{"formula": "CoRu4WMo2", "sg": "C2/m, monoclinic", "case": "under 5 GPa", "xc": "DFT (r2SCAN)", "D(E) averaged from about 0.2 eV below to about 0.2 eV above EF [states/eV per atom]": 0.807}